Computed values

PBEsol predicts that Ni₃GeSe₄ (Amm2) has a unit cell volume (Z = 2) of 310.0 Å³.

optB86b-vdW predicts that SiSn (P6₃/mmc) has a volume of the conventional unit cell of 90.48 Å³, a number of formula units Z of 2 and a volume per atom of 22.62 Å³.